[r2SCAN] (001) SrCa(O2)2 surface in No. 12, outermost layer O, subsurface Sr, from the bulk band edges: surface electron affinity = 1.41 eV